Computed values

[r²SCAN+rVV10 shifted to the HSE06 gap] orthorhombic Cs2 P2 Si1 (space group Ibam): a-axis refractive index at 589 nm = 2.43, n_b(589 nm) = 2.46, index of refraction for c-polarized light (589 nm) = 2.82
[r²SCAN] cubic Ir1 Ru1 Sc1 Y1 (space group F4̄3m), ruthenium-99 Mössbauer spectra: Ru IS vs. Ru metal = -0.26 mm/s, Ru quadrupole coupling constant = 0.00 mm/s
[GGA-PBEsol] tetragonal Sr1 Te3 (space group P4̄2₁m): hole effective mass (harmonic mean over directions) = 0.677 m_0, Voigt–Reuss–Hill shear modulus = 21.36 GPa, Young's modulus (Voigt–Reuss–Hill average) = 53.53 GPa, stiffness matrix element C11 = 53.64 GPa, stiffness matrix element C12 = 32.46 GPa
[r²SCAN with spin–orbit coupling] Hg2P2O7·2H2O (space group P-1), electrons: maximum power factor per unit relaxation time (PF/τ) at 300 K = 2.9 ×10¹⁰ W/(m K² s), maximum power factor per unit relaxation time (PF/τ) at 600 K = 8.0 ×10¹⁰ W/(m K² s), maximum power factor per unit relaxation time (PF/τ) at 900 K = 14 ×10¹⁰ W/(m K² s)
[DD-r²SCANH] tetragonal tribasic sodium phosphate (space group I4̄2m): theoretical smallest direct gap = 8.764 eV
[DFT-LDA] tetragonal lithium zinc thiophosphate (space group I4̄): enthalpy of formation = -0.76 eV atom⁻¹
[r²SCAN] Sc2AlN3 (space group P-3m1), +1.6% biaxial strain in the (0001) plane: min. optical phonon freq. at Γ (imag. as negative) = 180.9 cm^-1, average lattice thermal conductivity at 300 K = 15.16 W/(m K), κ_L (⊥ c, 300 K) = 14.62 W/(m K), lattice thermal conductivity in the c direction at 300 K = 16.25 W/(m K), average lattice thermal conductivity of the isotopically pure crystal at 300 K = 15.16 W/(m K)
[r²SCAN+rVV10] orthorhombic tetraphosphorus nonaoxide (space group Pnma): ρ = 2.72 g/cm^3, E_coh = 5.11 eV atom⁻¹
[r²SCAN] (110)-oriented cubic Hf1 Mo1 surface (space group Pm3̄m): surface formation energy = 2.13 J/m2
[r²SCAN+U] cubic Ac1 Cu3 F12 Li4 (space group Im3̄): mean atomic volume = 10.6 Å3/atom
[r²SCAN+rVV10] non-crystalline Zn₀.₄₂Ge₀.₂₅In₀.₁₇Al₀.₁₆O₁.₄₁₅ (remark: a learned potential made the glass; this method failed its lab check; its conductivities tend to be low): Allen-Feldman thermal conductivity at 300 K = 0.725 W/(m K), thermal diffusivity D at T = 300 K = 0.290 mm²/s
[r²SCAN] tetragonal O4 Sc1 V2 (space group I4₁/amd): largest atomic magnetic moment = 1.80 μ_B, saturation magnetic polarisation J_s = 0.00 T, Fermi-level spin polarization magnitude = 0.00 %, energy gain of the FM state over the most stable alternative spin configuration = -115 meV per magnetic atom
[r²SCAN] (001)-oriented double perovskite Sr₂TmSbO₆ surface, top layer O, then 2 Sr and, on the other side, top layer 2 O, then TmSb: average surface energy = 1.28 J/m2, filled surface-state level above E_v = 0.64 eV, surface LUMO depth below the bulk conduction band minimum = 1.46 eV, tensile surface stress averaged over both faces and all in-plane directions = 1.3 N/m
[r²SCAN] tetragonal Fe1 Mn1 Zr2 (space group P4/mmm): ρλ product along the least favorable axis = 7.85 ×10⁻¹⁶ Ω m², transport spin polarisation = 19 %
[HSE] orthorhombic Bi1 O8 Ru1 Y2 (space group Cmmm): theoretical band gap E_g = 1.63 eV
[HSE] orthorhombic As1 Ca3 N1 (space group Pnma), N vacancy (remark: further charges may be stable): transition level ε(2+/+) measured from the VBM = 0.81 eV, transition level ε(2+/+) measured down from the CBM = 0.89 eV, transition level ε(+/0) measured from the VBM = 1.70 eV, transition level ε(+/0) measured down from the CBM = 0.00 eV
[HSE] CaTi4Te8 (space group R-3m): largest unsigned sphere-projected magnetic moment among titanium sites = 0.78 μ_B
[r²SCAN] hexagonal Fe2 Sn3 Ti3 (space group P6̄2m): main component V_zz of the EFG tensor at Ti = 4.21 ×10²¹ V/m², η of the EFG at Ti = 0.14, Ti quadrupolar coupling constant C_Q (absolute value) = 25.1 MHz, highest nuclear quadrupole resonance frequency of titanium = 5.38 MHz, main component V_zz of the EFG tensor at Fe = -1.40 ×10²¹ V/m², η of the EFG at Fe = 0.00
[r²SCAN+D3(BJ)] monoclinic Se8 Sn1 Ta1 Zr2 (space group Pm), 2D sheet, 1 layer: cleavage energy E_cl = 0.36 J/m2
[r²SCAN] tetragonal Au1 Ca1 Ge2 Zn1 (space group I4̄m2): Zn quadrupolar coupling constant C_Q (absolute value) = 8.61 MHz, highest nuclear quadrupole resonance frequency of zinc = 2.58 MHz, main component V_zz of the EFG tensor at Ge = 3.82 ×10²¹ V/m², η of the EFG at Ge = 0.88, Ge quadrupolar coupling constant C_Q (absolute value) = 18.1 MHz, highest nuclear quadrupole resonance frequency of germanium = 2.82 MHz
[HSE] (011̄2)-oriented rhombohedral O3 Ti1 V1 surface (space group R3̄), top layer O, then O and TiV, from the bulk band edges: surface ionization energy = 4.20 eV
[EAM (force field)] (001)-oriented orthorhombic Mo1 Pt1 Ti3 surface (space group Cmcm), 8.8 Å film: surface formation energy = 1.65 J/m2
[r²SCAN] TaSi2 (space group I4/mmm): imaginary part of the interband dielectric function at 0.5 eV = 5.6, imaginary part of the interband dielectric function at 0.75 eV = 12, imaginary part of the interband dielectric function at 1 eV = 15, imaginary part of the interband dielectric function at 1.25 eV = 18, imaginary part of the interband dielectric function at 1.5 eV = 18, imaginary part of the interband dielectric function at 2 eV = 20
[r²SCAN] Sr3Ni4Ir2As6 (space group Immm): N(E_F) including spin-orbit coupling = 0.50 per eV per atom